When RbSnIO6 (space group P6322, No. 182) is calculated with DFT (r2SCAN), the Cv(50 K) is 38.7 J/(mol K), the Cv(100 K) is 75.6 J/(mol K), the Cv(200 K) is 131.4 J/(mol K), the Cv(298 K) is 166.5 J/(mol K), the Cv(600 K) is 206.1 J/(mol K) and the Cv(1000 K) is 217.8 J/(mol K). When Ba3Fe2PtO9 (space group C2/m, No. 12) is calculated with DFT (r2SCAN), the energy above the hull (EAH) is 74 meV atom⁻¹, the atomization energy per atom is 5.13 eV atom⁻¹, the density of states at the Fermi level is 0.36 per eV per atom, the γ_bare is 12.6 mJ/(mol K²), the ρ_calc is 7.53 g/cc and the formation enthalpy with spin-orbit coupling is -2.025 eV atom⁻¹. We ran DFT (r2SCAN) on YMgAgIn (space group F-43m, No. 216) and found that its energy above the hull (EAH) is 33 meV atom⁻¹, its atomization energy per atom is 3.18 eV atom⁻¹, its density of states at the Fermi level is 0.32 per eV per atom, its γ_bare is 3.04 mJ/(mol K²) and its ρ_calc is 6.21 g/cc. When Ti2Nb6Rh (space group C2/m, No. 12) is calculated with DFT (r2SCAN), the energy above the hull (EAH) is 73 meV atom⁻¹, the atomization energy per atom is 6.08 eV atom⁻¹, the density of states at the Fermi level is 1.17 per eV per atom, the γ_bare is 24.75 mJ/(mol K²) and the ρ_calc is 8.13 g/cc.